{"compound": "Ca8In2O11", "space_group": "P-1", "method": "r²SCAN", "unit cell volume [Å³]": 291.5, "number of atoms in the cell": 21}
{"compound": "trigonal BAlAs2", "space_group": "P3m1, no. 156", "method": "SevenNet-0 (machine-learned potential)", "unit cell volume (Z = 3) [Å³]": 218.2, "volume per atom [Å³]": 18.18}